Task: estimate the DFT-r2SCAN result for hexagonal NaY2SeS2 in P63/mmc.
Answer: conventional cell volume 278.9 Å³ and number of atoms in the cell 12

Task: estimate the DFT (LDA) result for monoclinic InBAl2As4 in Pm.
Answer: conventional cell volume (Z = 1) 168.3 Å³ and volume per atom 21.04 Å³

Task: estimate the r2SCAN+rVV10 result for rhombohedral Cs4Pm3BiS8 in R-3m.
Answer: cell volume V (hexagonal axes) 1455 Å³ and number of formula units Z 3

Task: estimate the r2SCAN+U result for monoclinic Li4CrSnO6 in C2.
Answer: volume of the unit cell (24 atoms) 221.8 Å³

Q: What does DFT-r2SCAN give for trigonal Ni7Si2 in P-31m?
A: The cell volume V (36 atoms) is 375.1 Å³.

Q: What does DFT-r2SCAN give for cubic Ca2As2O7 in Fd-3m?
A: The volume of the conventional unit cell (Z = 8) is 947.8 Å³.

Task: estimate the DFT-HSE06 result for K2LiInAs2 in Cmce.
Answer: cell volume V (48 atoms) 1291 Å³

Q: What does OFR2 give for trigonal InGa2N2As in P3m1?
A: The conventional cell volume is 97.10 Å³, the number of atoms in the cell is 6 and the volume per atom is 16.18 Å³.

Task: estimate the DFT-r2SCAN result for monoclinic Sc18Zr6TaAl15C32 in Cm.
Answer: cell volume V (144 atoms) 1787 Å³

Q: What does mBEEF give for Co3Si2Ge in P-3m1?
A: The cell volume V (Z = 1) is 65.49 Å³.

Task: estimate the r2SCAN+SOC result for rhombohedral Ta4Nb3 in R-3m.
Answer: volume of the conventional unit cell (hexagonal axes, Z = 3) 378.4 Å³ and volume per atom 18.02 Å³

Q: What does DFT-PBEsol give for SnPb4S2Se3 in Imm2?
A: The conventional cell volume (Z = 2) is 538.4 Å³.

Q: What does PET-OMat-S (machine-learned potential) give for monoclinic Co10CuPd in Cm?
A: The volume of the conventional unit cell (Z = 2) is 272.0 Å³ and the volume per atom is 11.33 Å³.

Q: What does DFT (LDA) give for Ga6PAs4Sb in P3m1?
A: The volume of the conventional unit cell is 275.4 Å³ and the number of atoms in the cell is 12.

Task: estimate the rMS-RPBEl result for Sc2PdRh in P4/mmm.
Answer: volume of the unit cell (Z = 1) 70.07 Å³

Q: What does DFT-r2SCAN give for tetragonal TiPt5Ge in P4/mmm?
A: The volume of the unit cell is 109.9 Å³, the number of atoms in the cell is 7 and the volume per atom is 15.70 Å³.

Q: What does rVV10 give for monoclinic Bi2S2ICl in Pm?
A: The unit cell volume is 188.7 Å³, the number of formula units Z is 1 and the volume per atom is 31.46 Å³.

Q: What does r2SCAN+U give for orthorhombic NaNi2O4 in Imma?
A: The unit-cell volume (28 atoms) is 289.8 Å³.

Q: What does TM give for tetragonal Ta3Au2 in I4/mmm?
A: The volume of the conventional unit cell (10 atoms) is 173.6 Å³.

Task: estimate the DFT-r2SCAN result for cubic VFeCoGa in F-43m (remark: doubtful).
Answer: cell volume 186.1 Å³, number of formula units Z 4 and volume per atom 11.63 Å³

Q: What does DFT-r2SCAN give for ZrAu2Al in Immm?
A: The unit cell volume (8 atoms) is 144.4 Å³ and the volume per atom is 18.05 Å³.

Q: What does DFT-HSE06 give for ZnIr2Sn2 in C2/m?
A: The conventional cell volume is 180.0 Å³ and the number of atoms in the cell is 10.

Q: What does GFN1-xTB (tight binding) give for tetragonal Ti3MoC2N2 in P4mm?
A: The unit cell volume is 76.96 Å³ and the number of formula units Z is 1.

Task: estimate the r2SCAN+D3(BJ)-ATM result for orthorhombic Zn2Hg2SSe2Te in Pmm2.
Answer: cell volume 208.5 Å³, number of atoms in the cell 8 and volume per atom 26.06 Å³